Simulation summary

DFT-r2SCAN run on β-vanadyl phosphate finished: ν of the strongest IR band = 999 cm-1, band strength A of the most intense IR absorption = 2649 km/mol, total IR intensity = 9996 km/mol, highest longitudinal-optic (LO) polar mode frequency = 1199 cm-1
r²SCAN+U and HSE06 run on Co3Fe4(PO4)6 (P-1) finished: ν of the strongest IR band = 1155 cm-1, band strength A of the most intense IR absorption = 4188 km/mol, total IR intensity = 34885 km/mol, highest longitudinal-optic (LO) polar mode frequency = 1246 cm-1